DFT results

r2SCAN+rVV10 gives monoclinic intermetallic BaSrPt in C2/m, no. 12 a field gradient Vzz (Ba) of -1.36 ×10²¹ V/m², a field gradient's asymmetry (Ba) of 0.03, a quadrupole coupling size (Ba) of 7.75 MHz, a highest NQR line (Ba) of 3.88 MHz, a field gradient Vzz (Sr) of 0.49 ×10²¹ V/m² and a field gradient's asymmetry (Sr) of 0.39.
DFT-r2SCAN predicts that hexagonal magnesium hafnium boride MgHfB$_4$ in P6/mmm, no. 191 has a field gradient Vzz (Mg) of 0.13 ×10²¹ V/m², a field gradient's asymmetry (Mg) of 0.00, a quadrupole coupling size (Mg) of 0.608 MHz, a highest NQR line (Mg) of 0.182 MHz, a field gradient Vzz (Hf) of 13.6 ×10²¹ V/m² and a field gradient's asymmetry (Hf) of 0.00.
r2SCAN+U+rVV10 predicts that monoclinic FeSbO$_2$Br in P2$_1$, no. 4 has a field gradient Vzz (Fe) of 16.8 ×10²¹ V/m², a field gradient's asymmetry (Fe) of 0.45, a field gradient Vzz (Sb) of -29.3 ×10²¹ V/m², a field gradient's asymmetry (Sb) of 0.14, a quadrupole coupling size (Sb) of 384 MHz and a highest NQR line (Sb) of 115 MHz.
DFT-r2SCAN gives orthorhombic barium gold germanide BaAuGe$_2$ in Cmcm, no. 63 a field gradient Vzz (Ba) of -4.50 ×10²¹ V/m², a field gradient's asymmetry (Ba) of 0.65, a quadrupole coupling size (Ba) of 25.7 MHz, a highest NQR line (Ba) of 13.7 MHz, a field gradient Vzz (Ge) of 4.83 ×10²¹ V/m² and a field gradient's asymmetry (Ge) of 0.63.
DFT-r2SCAN gives tetragonal intermetallic NbPt$_6$Ag in P4/mmm, no. 123 a field gradient Vzz (Nb) of -1.14 ×10²¹ V/m², a field gradient's asymmetry (Nb) of 0.00, a quadrupole coupling size (Nb) of 8.81 MHz, a highest NQR line (Nb) of 1.47 MHz, a field gradient Vzz (Ag) of 3.22 ×10²¹ V/m² and a field gradient's asymmetry (Ag) of 0.00.
DFT-r2SCAN gives rhombohedral PbMgC$_2$O$_6$ in R$\bar{3}$, no. 148 a field gradient Vzz (C) of 3.02 ×10²¹ V/m², a field gradient's asymmetry (C) of 0.00, a field gradient Vzz (O) of 12.0 ×10²¹ V/m², a field gradient's asymmetry (O) of 0.94, a quadrupole coupling size (O) of 7.45 MHz and a highest NQR line (O) of 1.99 MHz.
r2SCAN+rVV10 predicts that orthorhombic LaSe$_2$S in Cmcm, no. 63 has a field gradient Vzz (La) of 3.94 ×10²¹ V/m², a field gradient's asymmetry (La) of 0.07, a quadrupole coupling size (La) of 19.6 MHz, a highest NQR line (La) of 4.20 MHz, a field gradient Vzz (S) of -1.59 ×10²¹ V/m² and a field gradient's asymmetry (S) of 0.07.
DFT-r2SCAN predicts that orthorhombic intermetallic La$_6$Zn$_5$Bi in Cmmm, no. 65 has a field gradient Vzz (Bi) of -13.3 ×10²¹ V/m², a field gradient's asymmetry (Bi) of 0.44, a quadrupole coupling size (Bi) of 135 MHz and a highest NQR line (Bi) of 22.2 MHz.
DFT-r2SCAN gives Nd3ReO7 in Cmcm a field gradient Vzz (Re) of -17.4 ×10²¹ V/m², a field gradient's asymmetry (Re) of 0.25, a quadrupole coupling size (Re) of 816 MHz and a highest NQR line (Re) of 242 MHz.
r2SCAN+rVV10 gives BaAg2ThI8 in P-1 a field gradient Vzz (Ag) of -6.97 ×10²¹ V/m², a field gradient's asymmetry (Ag) of 0.71, a field gradient Vzz (Ba) of 6.36 ×10²¹ V/m², a field gradient's asymmetry (Ba) of 0.50, a quadrupole coupling size (Ba) of 36.3 MHz and a highest NQR line (Ba) of 18.9 MHz.
r2SCAN+rVV10 predicts that SrGdAuTe3 in Cmcm has a field gradient Vzz (Sr) of -2.05 ×10²¹ V/m², a field gradient's asymmetry (Sr) of 0.08, a quadrupole coupling size (Sr) of 15.1 MHz, a highest NQR line (Sr) of 2.51 MHz, a field gradient Vzz (Gd) of -4.31 ×10²¹ V/m² and a field gradient's asymmetry (Gd) of 0.93.
DFT-r2SCAN gives LaHfGe in I4/mmm a field gradient Vzz (La) of -0.85 ×10²¹ V/m², a field gradient's asymmetry (La) of 0.00, a quadrupole coupling size (La) of 4.23 MHz, a highest NQR line (La) of 0.906 MHz, a field gradient Vzz (Hf) of 5.50 ×10²¹ V/m² and a field gradient's asymmetry (Hf) of 0.48.
DFT-r2SCAN gives monoclinic intermetallic Au$_3$InAl in P2$_1$/m, no. 11 a field gradient Vzz (In) of -11.8 ×10²¹ V/m², a field gradient's asymmetry (In) of 0.81, a quadrupole coupling size (In) of 221 MHz, a highest NQR line (In) of 34.7 MHz, a field gradient Vzz (Al) of -0.98 ×10²¹ V/m² and a field gradient's asymmetry (Al) of 0.58.
DFT-r2SCAN gives orthorhombic palladium indium arsenide Pd$_3$In$_2$As in Cmcm, no. 63 a field gradient Vzz (In) of -9.65 ×10²¹ V/m², a field gradient's asymmetry (In) of 0.23, a quadrupole coupling size (In) of 180 MHz, a highest NQR line (In) of 29.9 MHz, a field gradient Vzz (As) of 10.6 ×10²¹ V/m² and a field gradient's asymmetry (As) of 0.17.
DFT-r2SCAN predicts that hexagonal Mn$_3$Ti$_3$GeSi$_2$ in P$\bar{6}$2m, no. 189 has a field gradient Vzz (Ti) of 0.94 ×10²¹ V/m², a field gradient's asymmetry (Ti) of 0.59, a quadrupole coupling size (Ti) of 5.61 MHz, a highest NQR line (Ti) of 1.16 MHz, a field gradient Vzz (Mn) of 1.51 ×10²¹ V/m² and a field gradient's asymmetry (Mn) of 0.10.
r2SCAN+rVV10 gives monoclinic rubidium potassium mercury chloride RbKHgCl$_4$ in P2$_1$/m, no. 11 a field gradient Vzz (Rb) of -1.91 ×10²¹ V/m², a field gradient's asymmetry (Rb) of 0.37, a quadrupole coupling size (Rb) of 6.17 MHz, a highest NQR line (Rb) of 3.15 MHz, a field gradient Vzz (K) of -1.05 ×10²¹ V/m² and a field gradient's asymmetry (K) of 0.70.
DFT-r2SCAN gives tetragonal calcium nickel platinum germanide Ca$_2$Ni$_4$PtGe$_3$ in P$\bar{4}$m2, no. 115 a field gradient Vzz (Ca) of -0.61 ×10²¹ V/m², a field gradient's asymmetry (Ca) of 0.33, a quadrupole coupling size (Ca) of 0.599 MHz and a highest NQR line (Ca) of 0.127 MHz.
DFT-r2SCAN predicts that orthorhombic intermetallic Fe$_5$Co$_6$Rh in Cmmm, no. 65 has a field gradient Vzz (Rh) of 2.32 ×10²¹ V/m² and a field gradient's asymmetry (Rh) of 0.14.
DFT-r2SCAN gives rhombohedral intermetallic Sr$_3$Pt$_8$Ga in R3m, no. 160 a field gradient Vzz (Ga) of -6.20 ×10²¹ V/m², a field gradient's asymmetry (Ga) of 0.00, a quadrupole coupling size (Ga) of 25.6 MHz and a highest NQR line (Ga) of 12.8 MHz.
r2SCAN+rVV10 predicts that triclinic C$_{14}$H$_{11}$CrNO$_2$ in P$\bar{1}$, no. 2 has a field gradient Vzz (N) of -5.88 ×10²¹ V/m², a field gradient's asymmetry (N) of 0.16, a quadrupole coupling size (N) of 2.91 MHz, a highest NQR line (N) of 2.30 MHz, a field gradient Vzz (Cr) of 5.57 ×10²¹ V/m² and a field gradient's asymmetry (Cr) of 0.26.
DFT-r2SCAN predicts that orthorhombic niobium aluminum boride NbAlB$_4$ in Immm, no. 71 has a field gradient Vzz (Nb) of 0.68 ×10²¹ V/m², a field gradient's asymmetry (Nb) of 0.49, a quadrupole coupling size (Nb) of 5.27 MHz, a highest NQR line (Nb) of 0.862 MHz, a field gradient Vzz (Al) of 1.45 ×10²¹ V/m² and a field gradient's asymmetry (Al) of 0.68.
DFT-r2SCAN predicts that tetragonal Zn$_2$SiO$_4$ in I$\bar{4}$2d, no. 122 has a field gradient Vzz (O) of -7.53 ×10²¹ V/m², a field gradient's asymmetry (O) of 0.41, a quadrupole coupling size (O) of 4.66 MHz and a highest NQR line (O) of 1.36 MHz.
DFT-r2SCAN predicts that Co2RhGa4 in I4/mmm has a field gradient Vzz (Ga) of 8.72 ×10²¹ V/m², a field gradient's asymmetry (Ga) of 0.15, a quadrupole coupling size (Ga) of 36.0 MHz and a highest NQR line (Ga) of 18.1 MHz.
DFT-r2SCAN gives monoclinic intermetallic Au$_2$InSn$_2$ in P2$_1$/m, no. 11 a field gradient Vzz (In) of -3.57 ×10²¹ V/m², a field gradient's asymmetry (In) of 0.40, a quadrupole coupling size (In) of 66.7 MHz and a highest NQR line (In) of 11.0 MHz.